First-principles data

compound & space group & theory & remark & O vacancy migration barrier along the lowest-energy path [eV] \\
\hline
NaNbO3 & Pna21 & r²SCAN (on a learned potential's structures, which DFT didn't relax again where its forces were small, with any size correction from that potential's own relaxations) & here with no correction for the supercell's size & 0.40 \\